{"compound": "vacancy-ordered double perovskite Cs2TeBr6", "space_group": "Fm-3m", "method": "HSE06", "volume of the unit cell [Å³]": 1411, "number of atoms in the cell": 36}
{"compound": "hexagonal Ta2Co3Si", "space_group": "P63/mmc, hexagonal", "method": "r2SCAN", "volume of the unit cell (12 atoms) [Å³]": 149.9, "volume per atom [Å³]": 12.49}
{"compound": "TiO2(B)", "method": "r2SCANh", "volume of the unit cell [Å³]": 283.0, "number of formula units Z": 8}
{"compound": "half-Heusler LiCdAs", "method": "PET-MAD-S 1.6 (machine-learned potential)", "volume of the unit cell [Å³]": 246.3, "number of formula units Z": 4, "volume per atom [Å³]": 20.52}
{"compound": "monoclinic RhAsP", "space_group": "P21/c, monoclinic", "method": "r2SCAN", "volume of the unit cell [Å³]": 195.6, "number of atoms in the cell": 12}
{"compound": "triclinic SbP3O4F4", "space_group": "P1, triclinic", "method": "rVV10", "volume of the unit cell [Å³]": 193.3, "number of formula units Z": 1}
{"compound": "hexagonal Al2CoSn", "space_group": "P63/mmc, hexagonal", "method": "SevenNet-l3i5 (machine-learned potential)", "volume of the unit cell (Z = 2) [Å³]": 130.1}
{"compound": "orthorhombic RbHTe", "space_group": "Amm2, orthorhombic", "method": "r2SCAN+rVV10", "volume of the unit cell (Z = 4) [Å³]": 375.6}
{"compound": "tetragonal Sr2RuH4", "space_group": "P4/mmm, tetragonal", "method": "r2SCAN", "volume of the unit cell [Å³]": 104.6, "number of atoms in the cell": 7, "volume per atom [Å³]": 14.94}
{"compound": "Cs5Cd4As2Te2I3", "space_group": "Pmmm", "method": "r2SCAN+rVV10", "volume of the unit cell (Z = 2) [Å³]": 1208, "volume per atom [Å³]": 37.75}
{"compound": "tetragonal Mn3RhB", "space_group": "P4mm, tetragonal", "method": "PBE", "volume of the unit cell (Z = 1) [Å³]": 59.50}
{"compound": "monoclinic ordered ZnSiAs1.5P0.5", "space_group": "C2, monoclinic", "method": "r2SCAN", "volume of the unit cell [Å³]": 332.6, "number of atoms in the cell": 16, "volume per atom [Å³]": 20.79}